Compound & Space group & Case & Functional & Result \\
\hline
tetragonal Cr$_{4}$W$_{4}$Ta & I4/mmm & - & SevenNet-0 (machine-learned potential) & softest optical mode frequency at q = 0 (negative if unstable) 64.24 cm⁻¹ \\
orthorhombic Hg$_{2}$Mn$_{2}$MgTe$_{5}$ & Imm2 & on the lattice of MgCd2Hg2Te5 & HSE06 & computed bandgap energy 1.01 eV \\
Sc5Si2Te2 & Cmce & - & r2SCAN & net spin moment μ$_{S}$ from a spin-orbit calculation 1.94 μB per formula unit \\
C8H14Cl2N10 & P-1 & - & r2SCAN+rVV10 shifted to the HSE06 gap & refractive index at 589 nm in a direction 25° from the b axis 1.59; n (λ = 589 nm, E at 4° to a) 1.86; n(589 nm) nearly ⊥ ab 2.83 \\